Computed values

Within r²SCAN+rVV10, the (110) surface of rock-salt SrTe in Fm-3m (ending in half a plane of SrTe over SrTe) is found to have a γ_surf of 0.64 J/m2.
Within r²SCAN, HfAuAl in F-43m is found to have a conduction-band effective mass of 0.43 m_0.